First-principles data

Calculations on the (110) surface plane of Mg2VRh5B2 (P4/mbm, no. 127) (terminated by a half-occupied layer of Rh, with Mg2Rh2B2 beneath) with DFT-r2SCAN yield a work function of 4.18 eV.